DFT results

YZnSn in P63/mmc, -0.5% biaxial strain in the (0001) plane by MACE-MPA-0 (machine-learned potential) → volume per atom 23 Å³/atom
HgFrPo in Immm by r²SCAN+rVV10 → main component Vzz of the EFG tensor at Fr 8.71 ×10²¹ V/m², ηQ(Fr) 0.87, main component Vzz of the EFG tensor at Po -61.1 ×10²¹ V/m², ηQ(Po) 0.97
sodium lithium cobalt bromide (NaLiCoBr₄) in I4̄ by r²SCAN+U+rVV10 → E_above_hull 65 meV/atom, mass density 3.37 g/cm³
Ti8C3As2N3 in P-3m1 by r2SCAN → unscreened Drude plasma energy 2.69 eV, smallest eigenvalue of the unscreened plasma frequency tensor 2.64 eV, lowest-energy plasmon 17.07 eV, negative of the ratio of the real to the imaginary part of the permittivity at 633 nm 0.30, opaque-surface solar absorptance α_sol 41 %, visible light transmission (VLT) through a 10 nm film 31 %
Zr-Co-Bi compound Zr₆CoBi₂ in P6̄2m by r2SCAN → DOS(EF) (with SOC) 0.66 per eV per atom
α-GaN, C_N–Li_Ga complex by HSE06 (remark: C_N–Li_Ga can rearrange into a lower defect) → metastable trap level Et − Ev (1-/2-) 1.34 eV, metastable trap depth Ec − Et (1-/2-) 1.86 eV
Sn₂Si₅C in I4̄, +3.6% biaxial strain in (001), no Poisson relaxation by HSE06 → computed energy gap 0.6 eV
MnAmSe₂O₆Cl in P1̄ by r²SCAN+U → E_f -1.8 eV per atom
Ag₃Br₂F in Cmc2₁ by r²SCAN shifted to the HSE06 gap → refractive index in the long-wavelength limit 2.13, high-frequency dielectric constant ε∞ 4.53, n at 589 nm 2.25, long-wavelength refractive-index anisotropy 0.021, birefringence Δn at 589 nm 0.040, direct absorption onset at α = 1 μm⁻¹ 2.50 eV
Ta3WMn8 in P1 by r2SCAN → main component Vzz of the EFG tensor at W -5.63 ×10²¹ V/m², ηQ(W) 0.57
KAg2IrBr8 in P-1 by r²SCAN+rVV10 → exfoliation energy normalised by in-plane area 16.2 meV Å⁻², exfoliation energy per atom 78 meV/atom, work function of the layer 6.55 eV, single-layer thickness (outermost atoms, center to center) 3.42 angstrom, repeat distance per layer in the bulk 5.78 angstrom
Hg4Mg2SeTe5 in Cm by PBEsol → volume per atom 33 Å³/atom
Ta₂O₅(110) (B-type pentoxide structure) covered by TiN(001) by r²SCAN+rVV10 with HSE06 band edges → n-SBH 0.99 eV
chromium manganese phosphide (CrMnP₂) in Pmn2₁ by r2SCAN → shear modulus 79.8 GPa, modulus of elasticity 175 GPa, Poisson's ratio 0.10, mass density 5.03 g/cm³, bulk modulus 70.8 GPa, universal anisotropic index 0.35
Cs3Np3SnS8 in R-3m by r²SCAN+rVV10 → DOS(EF) (with SOC) 0.41 per eV per atom
AlIn₅As₂Sb₄ in P3m1 by PBEsol → elastic stiffness constant C44 20.33 GPa, Poisson's ratio νH in the Hill approximation 0.297, calculated Vickers hardness (empirical relation) 3.397 GPa, speed of sound (longitudinal, polycrystalline) 3.783 km/s, transverse sound velocity vt of the polycrystalline aggregate 2.034 km/s, θD from elastic constants 214.1 K